- Si3C (space group P-4m2): r²SCAN plasma frequency 1.41 eV, RMS Fermi velocity 3.92 ×10⁵ m/s, resistivity–mean free path product (ρλ) 105 ×10⁻¹⁶ Ω m², minimum unscreened plasma frequency 1.07 eV, maximum plasma frequency 1.55 eV, ρ × λ (best axis) 91.0 ×10⁻¹⁶ Ω m²
- Hf4CuZn (space group P4/mmm): r²SCAN plasma frequency 3.46 eV, RMS Fermi velocity 4.01 ×10⁵ m/s, resistivity–mean free path product (ρλ) 17.4 ×10⁻¹⁶ Ω m², minimum unscreened plasma frequency 2.49 eV, maximum plasma frequency 3.86 eV, ρ × λ (best axis) 14.2 ×10⁻¹⁶ Ω m²
- Ca3ZnGa (space group Cmcm): r²SCAN plasma frequency 3.66 eV, RMS Fermi velocity 4.70 ×10⁵ m/s, resistivity–mean free path product (ρλ) 18.6 ×10⁻¹⁶ Ω m², minimum unscreened plasma frequency 3.47 eV, maximum plasma frequency 3.95 eV, ρ × λ (best axis) 17.0 ×10⁻¹⁶ Ω m²
- Pd3BiSb2 (space group Cmcm): r²SCAN plasma frequency 5.66 eV, RMS Fermi velocity 7.94 ×10⁵ m/s, resistivity–mean free path product (ρλ) 12.9 ×10⁻¹⁶ Ω m², minimum unscreened plasma frequency 5.47 eV, maximum plasma frequency 5.91 eV, ρ × λ (best axis) 11.8 ×10⁻¹⁶ Ω m²
- YPdSn3 (space group I4mm): r²SCAN plasma frequency 4.03 eV, RMS Fermi velocity 7.82 ×10⁵ m/s, resistivity–mean free path product (ρλ) 24.5 ×10⁻¹⁶ Ω m², minimum unscreened plasma frequency 2.51 eV, maximum plasma frequency 4.61 eV, ρ × λ (best axis) 18.9 ×10⁻¹⁶ Ω m²
- LiSr2Ge3 (space group Pnnm): r²SCAN plasma frequency 2.37 eV, RMS Fermi velocity 5.50 ×10⁵ m/s, resistivity–mean free path product (ρλ) 48.6 ×10⁻¹⁶ Ω m², minimum unscreened plasma frequency 0.47 eV, maximum plasma frequency 3.63 eV, ρ × λ (best axis) 20.6 ×10⁻¹⁶ Ω m²
- Sr2MgIr3Sn4 (space group P-4m2): r²SCAN plasma frequency 3.94 eV, RMS Fermi velocity 4.73 ×10⁵ m/s, resistivity–mean free path product (ρλ) 15.6 ×10⁻¹⁶ Ω m², minimum unscreened plasma frequency 2.62 eV, maximum plasma frequency 4.46 eV, ρ × λ (best axis) 12.2 ×10⁻¹⁶ Ω m²
- NiTiTe2 (space group Cmce): r2SCAN+rVV10 plasma frequency 1.83 eV, RMS Fermi velocity 3.53 ×10⁵ m/s, resistivity–mean free path product (ρλ) 54.8 ×10⁻¹⁶ Ω m², minimum unscreened plasma frequency 0.94 eV, maximum plasma frequency 2.44 eV, ρ × λ (best axis) 32.8 ×10⁻¹⁶ Ω m²
- La2Pt8As (space group Amm2): r²SCAN plasma frequency 3.26 eV, RMS Fermi velocity 4.37 ×10⁵ m/s, resistivity–mean free path product (ρλ) 21.4 ×10⁻¹⁶ Ω m², minimum unscreened plasma frequency 2.67 eV, maximum plasma frequency 3.78 eV, ρ × λ (best axis) 16.3 ×10⁻¹⁶ Ω m²
- NiAsTe (space group Pmn21): r²SCAN plasma frequency 4.61 eV, RMS Fermi velocity 5.35 ×10⁵ m/s, resistivity–mean free path product (ρλ) 13.3 ×10⁻¹⁶ Ω m², minimum unscreened plasma frequency 4.16 eV, maximum plasma frequency 4.86 eV, ρ × λ (best axis) 12.0 ×10⁻¹⁶ Ω m²
- Ca2Ir3PtSn4 (space group P-4m2): r²SCAN plasma frequency 3.58 eV, RMS Fermi velocity 4.33 ×10⁵ m/s, resistivity–mean free path product (ρλ) 18.1 ×10⁻¹⁶ Ω m², minimum unscreened plasma frequency 2.36 eV, maximum plasma frequency 4.06 eV, ρ × λ (best axis) 14.4 ×10⁻¹⁶ Ω m²
- PtIn2 (space group C2/m): r²SCAN plasma frequency 5.34 eV, RMS Fermi velocity 8.29 ×10⁵ m/s, resistivity–mean free path product (ρλ) 15.6 ×10⁻¹⁶ Ω m², minimum unscreened plasma frequency 4.42 eV, maximum plasma frequency 5.76 eV, ρ × λ (best axis) 13.7 ×10⁻¹⁶ Ω m²
- V5Ru6Ga (space group Cmmm): r²SCAN plasma frequency 3.37 eV, RMS Fermi velocity 2.86 ×10⁵ m/s, resistivity–mean free path product (ρλ) 13.5 ×10⁻¹⁶ Ω m², minimum unscreened plasma frequency 2.82 eV, maximum plasma frequency 3.72 eV, ρ × λ (best axis) 11.1 ×10⁻¹⁶ Ω m²
- La4RhPt (space group C2/c): r²SCAN plasma frequency 2.71 eV, RMS Fermi velocity 3.03 ×10⁵ m/s, resistivity–mean free path product (ρλ) 21.6 ×10⁻¹⁶ Ω m², minimum unscreened plasma frequency 2.32 eV, maximum plasma frequency 2.97 eV, ρ × λ (best axis) 17.9 ×10⁻¹⁶ Ω m²
- Hf6CoBi2 (space group P-62m): r²SCAN plasma frequency 3.28 eV, RMS Fermi velocity 3.99 ×10⁵ m/s, resistivity–mean free path product (ρλ) 18.3 ×10⁻¹⁶ Ω m², minimum unscreened plasma frequency 1.71 eV, maximum plasma frequency 5.15 eV, ρ × λ (best axis) 7.52 ×10⁻¹⁶ Ω m²
- Ba2Pd6BP (space group R-3m): r²SCAN plasma frequency 2.27 eV, RMS Fermi velocity 3.31 ×10⁵ m/s, resistivity–mean free path product (ρλ) 34.7 ×10⁻¹⁶ Ω m², minimum unscreened plasma frequency 1.88 eV, maximum plasma frequency 2.45 eV, ρ × λ (best axis) 32.1 ×10⁻¹⁶ Ω m²